Simulation summary

Q: What does AM05 give for tetragonal RhNiBaP2 in I-4m2, #119?
A: The conventional cell volume (10 atoms) is 186.8 Å³.

Q: What does DFT (r2SCAN) give for orthorhombic Al2PbO5 in Cmcm, #63?
A: The volume of the conventional unit cell is 370.9 Å³ and the number of formula units Z is 4.

Task: estimate the DFT (r2SCAN) result for tetragonal NbTaVC3 in P4mm, #99.
Answer: unit cell volume 126.6 Å³ and number of atoms in the cell 12

Q: What does r2SCAN+rVV10 give for orthorhombic Al3InSb4 in Pmm2, #25?
A: The unit cell volume (24 atoms) is 730.8 Å³.

Q: What does DFT (r2SCAN) give for V3WO8 in Cmmm?
A: The unit cell volume (24 atoms) is 246.7 Å³.

Task: estimate the DFT (PBE) result for rhombohedral GeSi4 in R-3m, #166.
Answer: volume of the conventional unit cell (hexagonal axes) 630.2 Å³ and number of formula units Z 6

Q: What does r2SCAN+rVV10 give for rhombohedral Ni3Ta in R-3m, #166?
A: The unit cell volume (hexagonal axes) is 428.7 Å³ and the number of formula units Z is 9.

Task: estimate the DFT (PBEsol) result for monoclinic Ge4S3Te in C2/c, #15.
Answer: unit cell volume 680.4 Å³ and number of formula units Z 4